compound	space group	theory	result
Al1 Br3	P2₁/c	r²SCAN	cell volume (16 atoms) 568.0 Å³
Fe8 La1 S32 Sc15	R3̄m	r²SCAN	volume of the unit cell (hexagonal axes) 3530 Å³; number of formula units Z 3
Cd1 F6 Rb1 Sc1	F4̄3m	r²SCAN	unit-cell volume (Z = 4) 611.3 Å³; volume per atom 16.98 Å³
ScPd5Al4	P4/mmm	r²SCAN	unit cell volume (10 atoms) 148.9 Å³
Al1 Fe1 Ru2	Fm3̄m	r²SCAN	conventional cell volume 209.4 Å³; number of formula units Z 4
Br1 Cu2 Ga4 I1 S6	P1	PET-OMAD-S (machine-learned potential)	volume of the unit cell 300.6 Å³; number of formula units Z 1
Cl2 Cs1 O3 Se1 Y1	P2₁/c	r²SCAN+rVV10	volume of the conventional unit cell 788.8 Å³; number of formula units Z 4
F4 Fe1 V1	P2₁/c	r²SCAN+U	cell volume (12 atoms) 148.8 Å³
C₇H₆N₄S	P1̄	rVV10	unit-cell volume (36 atoms) 380.7 Å³
Au1 Tl1 Zr1	P6₃/mmc	r²SCAN	conventional cell volume 126.6 Å³; number of formula units Z 2
β-MgH₂	Pa3̄	r²SCAN+rVV10	unit cell volume 109.1 Å³; number of formula units Z 4
ScTeI	P3m1	PET-OMAD-S+D3(BJ) (machine-learned potential)	cell volume V 87.39 Å³; number of atoms in the cell 3
O3 Sb1 Sc1	R3m	GGA-PBEsol	unit-cell volume (hexagonal axes, 15 atoms) 217.7 Å³; volume per atom 14.51 Å³
FeTa3N6	Ia-3	r²SCAN	cell volume 909.6 Å³; number of atoms in the cell 80; volume per atom 11.37 Å³
Ga5 In2 Sb7	R3m	PET-OMat-S+D3(BJ) (machine-learned potential)	unit-cell volume (hexagonal axes) 1283 Å³; number of atoms in the cell 42
Ti4CN3	Cmmm	MS0	unit cell volume (16 atoms) 155.1 Å³
Ba3 Fe2 O9 Ru1	P3̄m1	HSE	volume of the unit cell 189.8 Å³; number of formula units Z 1
B3 Ga2 P6 Sc1	P3m1	rev-vdW-DF2	conventional cell volume (12 atoms) 196.1 Å³; volume per atom 16.34 Å³
Hf6AuSn	Pm-3	N12	volume of the unit cell 162.0 Å³; number of formula units Z 1; volume per atom 20.26 Å³
Ge1 O8 Si2 Zr1	Pm	GGA-PBEsol	conventional cell volume 113.2 Å³; number of atoms in the cell 12
Nb1 O6 Sb1 Sr2	Pmm2	MACE-MPA-0 (machine-learned potential)	volume of the conventional unit cell 178.2 Å³; number of atoms in the cell 10
F6 Ir3 Mn1 O4	Fm3̄m	PBE+U	conventional cell volume (Z = 8) 1258 Å³
Mg2Ga2Te2Se3	P-3m1	r²SCAN+rVV10	unit cell volume 229.8 Å³; number of atoms in the cell 9
Nb2 P3 Ta1	Fdd2	GGA-PBEsol	volume of the unit cell 745.3 Å³; number of atoms in the cell 48